SnGeSi4 (No. 164) / SevenNet-l3i5 (machine-learned potential) / volume of the conventional unit cell 279.1 Å³ / number of formula units Z 2 / volume per atom 23.26 Å³
NaSnN (No. 186) / r2SCAN+D3(BJ) / unit cell volume 102.3 Å³ / number of formula units Z 2
BiGaCrO6 (P42nm) / DFT-r2SCAN / unit cell volume 196.9 Å³ / number of atoms in the cell 18
PbSiBi2 (R3m) / DFT (LDA) / cell volume (hexagonal axes) 332.4 Å³ / number of formula units Z 3